DFT results

Formula  Space group  Theory  Result
ZrP2S7  Fddd  r²SCAN+rVV10 shifted to the HSE06 gap  refractive index for 589 nm light polarised parallel to the a-axis 2.46; real part of the refractive index for E ∥ b at 589 nm 2.58; real part of the refractive index for E ∥ c at 589 nm 2.70
TlPbPmBr6  P-31c  r²SCAN+rVV10 shifted to the HSE06 gap  refractive index perpendicular to the c axis at 589 nm 2.10; real part of the refractive index for E ∥ c at 589 nm 2.04
RbVSe2  Fddd  r²SCAN+rVV10 shifted to the HSE06 gap  refractive index for 589 nm light polarised parallel to the a-axis 2.55; real part of the refractive index for E ∥ b at 589 nm 2.25; real part of the refractive index for E ∥ c at 589 nm 2.13
C10H8ClN  Pca2_1  r²SCAN+rVV10 shifted to the HSE06 gap  refractive index for 589 nm light polarised parallel to the a-axis 1.88; real part of the refractive index for E ∥ b at 589 nm 1.92; real part of the refractive index for E ∥ c at 589 nm 2.03
AgInBr4  P-42c  r²SCAN+rVV10 shifted to the HSE06 gap  refractive index perpendicular to the c axis at 589 nm 1.96; real part of the refractive index for E ∥ c at 589 nm 1.97
C11H9F3N2O3  P-1  r²SCAN+rVV10 shifted to the HSE06 gap  refractive index at 589 nm in a direction 54° from the a axis 1.54; refractive index at 589 nm in a direction 19° from the b axis 1.79; refractive index at 589 nm at 23° to the c axis 1.90
NaLi2InBr6  R3  r²SCAN+rVV10 shifted to the HSE06 gap  refractive index perpendicular to the c axis at 589 nm 1.94; real part of the refractive index for E ∥ c at 589 nm 1.93
Ba2CeAg5S6  C2/m  r²SCAN shifted to the HSE06 gap  real part of the refractive index for E ∥ b at 589 nm 2.42; refractive index at 589 nm in a direction 34° from the a axis 2.43; refractive index at 589 nm at 39° to the c axis 2.49